* V2S5 in Pmmn: HSE06+D3 photon energy at which the absorption coefficient reaches 10 μm⁻¹ 1.721 eV, reflectance R at λ = 589 nm 31.90 %, optical constant n at 589 nm 2.877, extinction coefficient k at 589 nm 1.367, optical constant n at 193 nm 1.336, extinction coefficient k at 193 nm 1.589
* CaNiF6 in R-3, +3.6% biaxial strain in the (11-20) plane: DFT-HSE06 photon energy at which the absorption coefficient reaches 10 μm⁻¹ 4.513 eV, extinction coefficient k at 589 nm 0.000, optical constant n at 193 nm 2.287, extinction coefficient k at 193 nm 0.032
* Hf2ZrSiO8 in P-42m: HSE12s photon energy at which the absorption coefficient reaches 10 μm⁻¹ 7.202 eV, reflectance R at λ = 589 nm 11.28 %, optical constant n at 589 nm 2.011, extinction coefficient k at 589 nm 0.000, optical constant n at 193 nm 2.387, extinction coefficient k at 193 nm 0.055
* N in Immm: HSE06+D3 photon energy at which the absorption coefficient reaches 10 μm⁻¹ 10.35 eV, reflectance R at λ = 589 nm 2.145 %, optical constant n at 589 nm 1.343, extinction coefficient k at 589 nm 0.000, optical constant n at 193 nm 1.419, extinction coefficient k at 193 nm 0.000; vs lab value: N2 (solid): refractive index 1.22 (4 K)
* BeCu2GeS4 in I-4, -1.5% biaxial strain in the (001) plane: DFT-r2SCAN photon energy at which the absorption coefficient reaches 10 μm⁻¹ 2.026 eV, reflectance R at λ = 589 nm 33.70 %, optical constant n at 589 nm 3.602, extinction coefficient k at 589 nm 0.743, optical constant n at 193 nm 2.311, extinction coefficient k at 193 nm 1.376
* AgAlGeS4 in I-4, +2% uniaxial strain along [001]: DFT-HSE06 photon energy at which the absorption coefficient reaches 10 μm⁻¹ 3.570 eV, reflectance R at λ = 589 nm 19.08 %, optical constant n at 589 nm 2.551, extinction coefficient k at 589 nm 0.000, optical constant n at 193 nm 2.845, extinction coefficient k at 193 nm 1.869
* WO3 in P6322, cell parameters taken from TeO3: DFT-PBEsol photon energy at which the absorption coefficient reaches 10 μm⁻¹ 2.115 eV, reflectance R at λ = 589 nm 37.85 %, optical constant n at 589 nm 4.150, extinction coefficient k at 589 nm 0.430, optical constant n at 193 nm 0.755, extinction coefficient k at 193 nm 1.185; vs lab value: unstrained WO3 (P21/c): refractive index 2.3
* In4Ga3AlAs8 in P-4m2: DFT-r2SCAN photon energy at which the absorption coefficient reaches 10 μm⁻¹ 1.913 eV, extinction coefficient k at 193 nm 2.556
* gamma-Si3N4 in Fd-3m: DFT-HSE06 photon energy at which the absorption coefficient reaches 10 μm⁻¹ 7.332 eV, reflectance R at λ = 589 nm 13.10 %, optical constant n at 589 nm 2.134, extinction coefficient k at 589 nm 0.000, optical constant n at 193 nm 2.492, extinction coefficient k at 193 nm 0.032; vs lab value: Si3N4 (amorphous): refractive index 2 (transparent range)
* AlLuB2O6 in R-3, +0.8% biaxial strain parallel to (0001): DFT-PBEsol photon energy at which the absorption coefficient reaches 10 μm⁻¹ 6.160 eV, reflectance R at λ = 589 nm 9.736 %, optical constant n at 589 nm 1.907, extinction coefficient k at 589 nm 0.000, optical constant n at 193 nm 2.561, extinction coefficient k at 193 nm 0.213
* Fr2TeCl6 in Fm-3m, +1.6% biaxial strain in the (110) plane: DFT-HSE06 photon energy at which the absorption coefficient reaches 10 μm⁻¹ 3.813 eV, reflectance R at λ = 589 nm 9.874 %, optical constant n at 589 nm 1.916, extinction coefficient k at 589 nm 0.000, optical constant n at 193 nm 2.090, extinction coefficient k at 193 nm 1.427
* double perovskite MoMgBa2O6: PBE0 photon energy at which the absorption coefficient reaches 10 μm⁻¹ 4.800 eV, reflectance R at λ = 589 nm 13.54 %, optical constant n at 589 nm 2.165, extinction coefficient k at 589 nm 0.000, optical constant n at 193 nm 1.735, extinction coefficient k at 193 nm 1.134
* Si2PN in P2/m: DFT-r2SCAN photon energy at which the absorption coefficient reaches 10 μm⁻¹ 2.086 eV, reflectance R at λ = 589 nm 31.66 %, optical constant n at 589 nm 3.500, extinction coefficient k at 589 nm 0.487, optical constant n at 193 nm 2.346, extinction coefficient k at 193 nm 1.914
* ordered Ba0.25Sr0.75O2 in Pmm2, +1.12% shear, axes [001] and [100]: TASK photon energy at which the absorption coefficient reaches 10 μm⁻¹ 7.740 eV, reflectance R at λ = 589 nm 5.279 %, optical constant n at 589 nm 1.597, extinction coefficient k at 589 nm 0.000, optical constant n at 193 nm 1.740, extinction coefficient k at 193 nm 0.008
* ordered Cd0.8Zn0.2O in R3m, external pressure of 4 GPa: DFT-r2SCAN photon energy at which the absorption coefficient reaches 10 μm⁻¹ 1.861 eV, reflectance R at λ = 589 nm 13.63 %, optical constant n at 589 nm 1.998, extinction coefficient k at 589 nm 0.515, optical constant n at 193 nm 1.834, extinction coefficient k at 193 nm 0.564
* YNaK2Cl6 in R-3, +3% biaxial strain parallel to (0001): LC-ωPBE photon energy at which the absorption coefficient reaches 10 μm⁻¹ 12.03 eV, reflectance R at λ = 589 nm 3.377 %, optical constant n at 589 nm 1.450, extinction coefficient k at 589 nm 0.000, optical constant n at 193 nm 1.510, extinction coefficient k at 193 nm 0.000
* MgRb2IBr3 in Immm, external pressure of 1.5 GPa: SCAN0 photon energy at which the absorption coefficient reaches 10 μm⁻¹ 6.814 eV, reflectance R at λ = 589 nm 6.821 %, optical constant n at 589 nm 1.707, extinction coefficient k at 589 nm 0.000, optical constant n at 193 nm 2.066, extinction coefficient k at 193 nm 0.120
* orthorhombic TiCdO3 in Pnma, uniaxial strain ∥ [001]: +1.6%, transverse dimensions constant: M08-SO photon energy at which the absorption coefficient reaches 10 μm⁻¹ 7.120 eV, reflectance R at λ = 589 nm 11.99 %, optical constant n at 589 nm 2.059, extinction coefficient k at 589 nm 0.000, optical constant n at 193 nm 2.592, extinction coefficient k at 193 nm 0.000
* wurtzite-stannite CdCu2SiS4, external pressure of 7.5 GPa: DFT-PBEsol photon energy at which the absorption coefficient reaches 10 μm⁻¹ 2.865 eV, reflectance R at λ = 589 nm 27.33 %, optical constant n at 589 nm 3.188, extinction coefficient k at 589 nm 0.096, optical constant n at 193 nm 2.176, extinction coefficient k at 193 nm 1.762
* ordered Mg0.75Zn0.25Se in P-43m: vdW-DF2 photon energy at which the absorption coefficient reaches 10 μm⁻¹ 2.821 eV, reflectance R at λ = 589 nm 20.54 %, optical constant n at 589 nm 2.610, extinction coefficient k at 589 nm 0.325, optical constant n at 193 nm 2.159, extinction coefficient k at 193 nm 1.560
* BaPbTi2O6 in P4mm, 2 + 2 superlattice: DFT-HSE06 photon energy at which the absorption coefficient reaches 10 μm⁻¹ 4.463 eV, reflectance R at λ = 589 nm 15.93 %, optical constant n at 589 nm 2.328, extinction coefficient k at 589 nm 0.000, optical constant n at 193 nm 2.255, extinction coefficient k at 193 nm 1.704
* KCO2H in Cmcm, +2% biaxial strain parallel to (100): DFT-r2SCAN photon energy at which the absorption coefficient reaches 10 μm⁻¹ 5.981 eV, reflectance R at λ = 589 nm 4.645 %, optical constant n at 589 nm 1.550, extinction coefficient k at 589 nm 0.000, optical constant n at 193 nm 1.974, extinction coefficient k at 193 nm 0.637
* LuYC3N6 in Cm, cell parameters taken from YScC3N6: DFT-r2SCAN photon energy at which the absorption coefficient reaches 10 μm⁻¹ 4.224 eV, reflectance R at λ = 589 nm 15.20 %, optical constant n at 589 nm 2.278, extinction coefficient k at 589 nm 0.000, optical constant n at 193 nm 2.453, extinction coefficient k at 193 nm 1.371
* pyrochlore Ti2Lu2O7: DFT-PBEsol photon energy at which the absorption coefficient reaches 10 μm⁻¹ 3.057 eV, reflectance R at λ = 589 nm 19.92 %, optical constant n at 589 nm 2.612, extinction coefficient k at 589 nm 0.000, optical constant n at 193 nm 2.909
* W3MoO12 in I4mm, +2.4% uniaxial strain along [100]: DFT-r2SCAN photon energy at which the absorption coefficient reaches 10 μm⁻¹ 2.001 eV, optical constant n at 193 nm 1.385, extinction coefficient k at 193 nm 0.900
* Ag3PO4 in P-43n, [001] axis strained uniaxially by +0.8%: DFT-PBEsol photon energy at which the absorption coefficient reaches 10 μm⁻¹ 3.620 eV, reflectance R at λ = 589 nm 15.44 %, optical constant n at 589 nm 2.276, extinction coefficient k at 589 nm 0.186, optical constant n at 193 nm 1.812, extinction coefficient k at 193 nm 0.981; vs lab value: unstrained Ag3PO4 (cubic H2_1, P-43n): refractive index 1.975 (at 589 nm)